Simulation summary

crystal & space group & method & result \\
\hline
Na$_{2}$Te$_{6}$Ti$_{2}$U & C2/m, #12 & r2SCAN+rVV10 & principal component of the electric field gradient at the sodium site -0.16 ×10²¹ V/m²; Na-site field-gradient asymmetry parameter 0.56; unsigned quadrupole coupling constant (QCC) of Na 0.415 MHz; highest Na NQR frequency 0.218 MHz; principal component of the electric field gradient at the titanium site 2.01 ×10²¹ V/m²; Ti-site field-gradient asymmetry parameter 0.19 \\
GaMn$_{5}$Ru$_{6}$ & Cmmm, #65 & r2SCAN & principal component of the electric field gradient at the gallium site -0.21 ×10²¹ V/m²; Ga-site field-gradient asymmetry parameter 0.31; unsigned quadrupole coupling constant (QCC) of Ga 0.868 MHz; highest Ga NQR frequency 0.441 MHz \\